{"formula": "trigonal Sr3Hf2PbO9 (strontium hafnium lead oxide)", "sg": "P-3m1, trigonal", "xc": "HSE06", "unit cell volume (15 atoms) [Å³]": 212.3}
{"formula": "cubic PtBiSe (platinum bismuth selenide)", "sg": "P213, cubic", "xc": "r2SCAN", "cell volume V [Å³]": 275.3, "number of atoms in the cell": 12, "volume per atom [Å³]": 22.94}
{"formula": "La3PdAl3Ge2", "sg": "P-62m", "xc": "PBE", "unit cell volume [Å³]": 206.5, "number of atoms in the cell": 9}
{"formula": "tetragonal SrCuGa6 intermetallic", "sg": "P4/mmm, tetragonal", "xc": "r2SCAN", "cell volume V [Å³]": 151.2, "number of atoms in the cell": 8}
{"formula": "trigonal Ge3Si", "sg": "P3m1, trigonal", "xc": "GFN1-xTB (tight binding)", "unit-cell volume [Å³]": 94.90, "number of atoms in the cell": 4, "volume per atom [Å³]": 23.73}
{"formula": "tetragonal Cu2TlSe2 (copper thallium selenide)", "sg": "I4/mmm, tetragonal", "xc": "PET-MAD-S 1.6 (machine-learned potential)", "volume of the conventional unit cell (10 atoms) [Å³]": 212.2, "volume per atom [Å³]": 21.22}
{"formula": "orthorhombic CdHgS2 (cadmium mercury sulfide)", "sg": "Pmn21, orthorhombic", "xc": "PET-MAD-S 1.6 (machine-learned potential)", "unit-cell volume (8 atoms) [Å³]": 206.2}
{"formula": "Ti3CN2", "sg": "P-3m1", "xc": "PET-OMAD-S (machine-learned potential)", "unit-cell volume [Å³]": 56.81, "number of formula units Z": 1, "volume per atom [Å³]": 9.468}